Ca11ZnC24 (Pm) by r2SCANh => volume of the conventional unit cell (Z = 1) 579.6 Å³